At the r²SCAN level, LiRaYS₃ (#63) shows a NN Li–S separation of 2.39 angstrom, a NN Y–S separation of 2.72 angstrom and a NN Ra–S separation of 3.26 angstrom.
At the HSE06 level, the (130) facet of Ba₂InGaO₅ (#74) (terminated by half a layer of Ga over O, from the bulk band edges) shows a surface ionization potential of 4.92 eV.